Simulation summary

Task: estimate the r2SCAN with spin-orbit coupling, by independent particles and with the shift to HSE06's gap, at 589 nm result for Hg6(PF6)Te4F3 (space group R3) (gap: HSE06, wavelength: 589, thickness: 500).
Answer: refractive index at 589 nm including spin-orbit coupling (for photon energies below the direct gap) 2.12 and refractive-index anisotropy Δn at 589 nm (when below the direct energy gap, including spin-orbit effects) 0.014